Calculated properties

Calculations on Ni3TeO6 (nickel orthotellurate) in No. 146 with HSE06 yield a unit cell volume (hexagonal axes) of 311.4 Å³ and a number of formula units Z of 3.
Calculations on wurtzite ZnS in P63mc with PBE yield a conventional cell volume (Z = 2) of 80.81 Å³.
Calculations on RbVF6 in No. 132 with PBE+U yield a cell volume V (16 atoms) of 294.2 Å³.
With HSE06, we obtain for HfIn2Al in No. 119 a volume of the conventional unit cell of 164.3 Å³ and a number of formula units Z of 2.